Simulation summary

- Tl3CeDy2S6 in C2/m: r2SCAN+rVV10 unit cell volume 634.8 Å³, number of atoms in the cell 24
- Nb₂Ni₂Rh in P4/mbm: r²SCAN unit cell volume (Z = 2) 141.1 Å³
- GaFeO3 in R-3: SevenNet-0 (machine-learned potential) unit cell volume (hexagonal axes, Z = 6) 309.5 Å³
- La5NiTe2 in Pbam: GGA-PBEsol unit cell volume 465.3 Å³, number of atoms in the cell 16
- Cl₆Cs₂InLi in Fm-3m: PET-OMat-S (machine-learned potential) unit cell volume (40 atoms) 1155 Å³, volume per atom 28.88 Å³
- 2H-AgGaO₂: HSE unit cell volume (Z = 2) 96.69 Å³, volume per atom 12.09 Å³
- AlMoTi₄ in P4/mmm: OFR2 unit cell volume 96.89 Å³, number of atoms in the cell 6, volume per atom 16.15 Å³
- cubic O₃PbTi in Pm-3m: rev-vdW-DF2 unit cell volume (5 atoms) 62.16 Å³
- Ag₃Cl₅Na₂ in C2/m: GGA-PBEsol unit cell volume 416.6 Å³, number of atoms in the cell 20
- alpha-KrF2 in I4/mmm: HSE06+D3 unit cell volume (Z = 2) 120.0 Å³
- Fe₂Ni₃Pt₃ in Im-3m: r²SCAN unit cell volume (32 atoms) 413.8 Å³
- Br₆K₂Sn in Pc: GGA-PBEsol unit cell volume 654.3 Å³, number of formula units Z 2
- Mn12CP23 in P1: r²SCAN unit cell volume 487.1 Å³, number of atoms in the cell 36
- BNb₆S₃ in P6₃22: LDA unit cell volume (Z = 2) 302.4 Å³, volume per atom 15.12 Å³
- cubic KNbO₃: SevenNet-0 (machine-learned potential) unit cell volume (Z = 1) 66.81 Å³
- Ba2SrCaS4 in P2/m: GGA-PBEsol unit cell volume (8 atoms) 224.2 Å³
- Cu₂Pd₂Sn₂Zn₃ in R-3m: GGA-PBEsol unit cell volume (hexagonal axes, 27 atoms) 428.2 Å³
- MgZrPdAg in F-43m: r²SCAN unit cell volume (16 atoms) 289.9 Å³
- CuN₂O₆ in P-1: r2SCAN+U+rVV10 unit cell volume (Z = 3) 334.3 Å³, volume per atom 12.38 Å³
- Ga2SeS in P63mc: HSEsol unit cell volume (8 atoms) 189.5 Å³
- body-centered cubic As: AM05 unit cell volume (2 atoms) 35.84 Å³
- AsGa₃PSb in P3m1: GGA-PBE unit cell volume 148.9 Å³, number of atoms in the cell 6
- MgZn in Pmma: BLYP unit cell volume 71.83 Å³, number of atoms in the cell 4
- AlF₄₀Ni₈Y₇ in P2: r2SCAN+U unit cell volume (Z = 1) 780.6 Å³, volume per atom 13.94 Å³